Calculated properties

SnP₂S₇ (space group C2/c, #15) by r2SCAN+rVV10 -> conventional cell volume 972.8 Å³, number of formula units Z 4
ZnH(OH) (space group P3m1, #156) by r2SCANh -> conventional cell volume (Z = 1) 40.44 Å³
Bi2LuO4F (space group C2/m) by SevenNet-l3i5 (machine-learned potential) -> conventional cell volume (16 atoms) 233.1 Å³
CuGaSeTe (space group I2₁2₁2₁, #24) by LDA -> conventional cell volume 372.8 Å³, number of formula units Z 4, volume per atom 23.30 Å³
AgCuGa₂S₂Te₂ (space group C2, #5) by PBEsol -> conventional cell volume (16 atoms) 377.6 Å³
Co₃Pt (space group P4/mmm, #123) by r2SCAN -> conventional cell volume (Z = 1) 48.58 Å³
LiTl₂InF₆ (space group Fm3̄m, #225) by PBE -> conventional cell volume (Z = 4) 630.7 Å³, volume per atom 15.77 Å³
Mg3In2Ge3 (space group Immm) by r2SCAN -> conventional cell volume 338.2 Å³, number of atoms in the cell 16, volume per atom 21.14 Å³
Sn (space group P6₃/mmc, #194) by AM05 -> conventional cell volume (8 atoms) 282.2 Å³
Ga2ScAl3B2N8 (space group Cm) by PBE -> conventional cell volume 319.3 Å³, number of atoms in the cell 32
CoSr₂I₆ (space group C2/m, #12) by rVV10 -> conventional cell volume (Z = 2) 652.2 Å³, volume per atom 36.23 Å³
YIn₃O₆ (space group R3, #146) by HSEsol -> conventional cell volume (hexagonal axes) 384.5 Å³, number of atoms in the cell 30
WNiCuAl (space group P4mm) by EAM (force field) (remark: doubtful: it relaxed to a cell whose proportions differ from the given one's by over 8%) -> conventional cell volume 55.82 Å³, number of atoms in the cell 4
GeO₂ (space group P2₁, #4) by LDA -> conventional cell volume (Z = 4) 177.3 Å³, volume per atom 14.77 Å³
Rb₂NaTa₃Se₉ (space group P3̄m1, #164) by SevenNet-0 (machine-learned potential) -> conventional cell volume (15 atoms) 408.2 Å³
Ga3Al5N7As (space group R3m) by MACE-MPA-0 (machine-learned potential) -> conventional cell volume (hexagonal axes) 587.0 Å³, number of formula units Z 3
Fr₂NaGaCl₅F (space group I4mm, #107) by r2SCAN -> conventional cell volume 538.1 Å³, number of formula units Z 2, volume per atom 26.91 Å³
Al6P5As (space group C2) by HSE06 -> conventional cell volume (24 atoms) 501.6 Å³
Zr2PtZn (space group P4mm) by PBEsol -> conventional cell volume 72.46 Å³, number of atoms in the cell 4, volume per atom 18.11 Å³
ZrInSn (space group Cmcm, #63) by r2SCAN -> conventional cell volume 272.5 Å³, number of formula units Z 4
Co7SnB16O32 (space group C2) by r2SCAN+U -> conventional cell volume (112 atoms) 921.8 Å³, volume per atom 8.230 Å³
SnSi₂ (space group P6/mmm, #191) by GFN1-xTB (tight binding) (remark: doubtful: it relaxed to a cell whose proportions differ from the given one's by over 8%) -> conventional cell volume (3 atoms) 51.25 Å³
NbI₂Cl₂ (space group Immm, #71) by r2SCAN+rVV10 -> conventional cell volume (20 atoms) 608.8 Å³, volume per atom 30.44 Å³
orthorhombic perovskite KNbO₃ by HSE06 -> conventional cell volume 129.6 Å³, number of atoms in the cell 10, volume per atom 12.96 Å³
FeCuN (space group P4/nmm) by r2SCAN -> conventional cell volume (Z = 2) 62.04 Å³
Sn₂Ge₃Si₃ (space group Cmm2, #35) by LDA -> conventional cell volume 374.9 Å³, number of atoms in the cell 16
Mg3Zr2 (space group R-3m) by TM -> conventional cell volume (hexagonal axes, 15 atoms) 341.9 Å³
Ag₃Zn₂F₇ (space group I4/mmm, #139) by PET-MAD-S 1.6 (machine-learned potential) -> conventional cell volume 316.4 Å³, number of atoms in the cell 24
CuCd(SeO₃)₂ (space group P2₁/c, #14) by PBE+D3 -> conventional cell volume (40 atoms) 575.2 Å³
L12 DyAl₃ by r2SCAN -> conventional cell volume (Z = 1) 75.76 Å³
LaPt₄Ag (space group F4̄3m, #216) by r2SCAN -> conventional cell volume (Z = 4) 445.4 Å³
Al₂NP (space group R3m, #160) by MACE-MPA-0 (machine-learned potential) -> conventional cell volume (hexagonal axes) 181.9 Å³, number of atoms in the cell 12